When zirconium(IV) sulfide in R-3m, no. 166 (at 300 kelvin) is calculated with r²SCAN+rVV10, the median speed of heat-carrying phonons along the lowest-κ direction is 1.9 km/s and the median τ of heat-carrying phonons along the direction of lowest κ is 42 ps.
When alpha-boron trioxide in P3121, no. 152 (at 300 kelvin) is calculated with r²SCAN, the median heat-carrier speed in the most thermally conductive direction is 2.8 km/s and the median lifetime of phonons carrying heat along the best-conducting direction is 4.5 ps.
When orthorhombic NiLi2O2 (at 300 kelvin) is calculated with r²SCAN+U, the median heat-carrier speed in the most thermally conductive direction is 4.6 km/s and the median lifetime of phonons carrying heat along the best-conducting direction is 7.4 ps.
When NiBaTeO6 in P312, no. 149 (at 300 kelvin) is calculated with r²SCAN+U, the median heat-carrier speed in the most thermally conductive direction is 2.0 km/s and the median lifetime of phonons carrying heat along the best-conducting direction is 11 ps.
When ZnSr2S3 in Pnma, no. 62 (at 300 kelvin) is calculated with r²SCAN, the median heat-carrier speed in the most thermally conductive direction is 1.7 km/s and the median lifetime of phonons carrying heat along the best-conducting direction is 6.3 ps.
When bismuth oxide fluoride in Pnma, no. 62 (at 300 kelvin) is calculated with r²SCAN+rVV10, the median heat-carrier speed in the most thermally conductive direction is 1.5 km/s and the median lifetime of phonons carrying heat along the best-conducting direction is 2.1 ps.
When PtMg2Ag3O6 in C2/m, no. 12 (at 600 kelvin) is calculated with r²SCAN, the median heat-carrier speed in the most thermally conductive direction is 3.3 km/s and the median lifetime of phonons carrying heat along the best-conducting direction is 22 ps.
When LaOSe in Cmce, no. 64 (at 600 kelvin) is calculated with r²SCAN, the median heat-carrier speed in the most thermally conductive direction is 2.1 km/s and the median lifetime of phonons carrying heat along the best-conducting direction is 1.1 ps.
When SrSO4 in P6422 (at 300 K) is calculated with r²SCAN, the median heat-carrier speed is 2.6 km/s.
We ran r²SCAN on BaAs2O6 in P63/mcm, no. 193 (at 600 kelvin) and found that its median speed of heat-carrying phonons along the lowest-κ direction is 2.2 km/s and its median τ of heat-carrying phonons along the direction of lowest κ is 9.0 ps.
When ZrBa2Te2S2 in I4/mmm, no. 139 (at 300 kelvin) is calculated with r²SCAN+rVV10, the median speed of heat-carrying phonons along the lowest-κ direction is 1.7 km/s and the median τ of heat-carrying phonons along the direction of lowest κ is 16 ps.
When strontium thioaluminate in Cccm, no. 66 (at 600 kelvin) is calculated with r²SCAN, the median heat-carrier speed in the most thermally conductive direction is 3.0 km/s and the median lifetime of phonons carrying heat along the best-conducting direction is 1.8 ps.